Formula	Symmetry	Functional	Result
orthorhombic YOI	Pmmn, No. 59	HSE06+D3	unit cell volume 163.7 Å³; number of formula units Z 2
tetragonal Ti2Nb3Ga3	I4/m, No. 87	r2SCAN	unit cell volume 529.6 Å³; number of atoms in the cell 32
tetragonal ScAl2N3	I-4m2, No. 119	PBE	volume of the conventional unit cell (12 atoms) 143.0 Å³
Nb4Mn	I4/m	PBEsol	conventional cell volume (Z = 2) 161.0 Å³